Simulation summary

We ran r2SCAN-L on Pd on the Ni site in Ni2UP2 (I4/mmm) (1 in 10) and found that its electronic density of states near the Fermi level (within about 0.4 eV) is 0.875 states/eV per atom, its DOS spin polarization near E$_F$ is 32.52 %, its total magnetization of the cell is 11.35 Bohr magnetons and its highest spin moment of any atom is 2.115 Bohr magnetons.
We ran r2SCAN meta-GGA on β-cobalt aluminide and found that its average vacancy-set energy is 1.71 eV.
We ran r2SCAN meta-GGA on Rh$_2$FeMg (Fm$\bar{3}$m, #225) and found that its volume-normalised absorption cross-section of a small spherical particle in water over 400–700 nm is 11 μm²/μm³ and its volume-normalised absorption cross-section of a small spherical particle in water over 700–1350 nm is 3.6 μm²/μm³.
We ran r2SCAN+rVV10 on Ca substituting for Nb (12-fold site) in Nb5Se4 (I4/m) (1 in 15) and found that its energy of substitution is 1.30 eV.